Simulation summary

- Sr3AgGa3 [C2/m]: r2SCAN meta-GGA principal EFG component V_zz at the Ag site 11.6 ×10²¹ V/m², asymmetry parameter of the electric field gradient at Ag 0.28
- BaMgRuP [P4/nmm]: r2SCAN+rVV10 principal EFG component V_zz at the P site -1.63 ×10²¹ V/m², asymmetry parameter of the electric field gradient at P 0.00
- Er3NiSi3 [C2/m]: r2SCAN meta-GGA principal EFG component V_zz at the Ni site -2.57 ×10²¹ V/m², asymmetry parameter of the electric field gradient at Ni 0.65, Ni quadrupolar coupling magnitude 10.1 MHz, position of the highest-frequency peak in the nickel NQR spectrum 5.37 MHz
- Y2Cu3InGa4 [P-4m2]: r2SCAN meta-GGA principal EFG component V_zz at the Y site 4.85 ×10²¹ V/m², asymmetry parameter of the electric field gradient at Y 0.24, principal EFG component V_zz at the In site -3.87 ×10²¹ V/m², asymmetry parameter of the electric field gradient at In 0.00, In quadrupolar coupling magnitude 72.2 MHz, position of the highest-frequency peak in the indium NQR spectrum 12.0 MHz